Simulation summary

* tetragonal yttrium oxytelluride in I4/mmm, No. 139: LDA volume of the unit cell 179.6 Å³, number of formula units Z 2
* trigonal intermetallic MgPt5Ag3 in P31m, No. 157: r²SCAN volume of the unit cell 142.7 Å³, number of formula units Z 1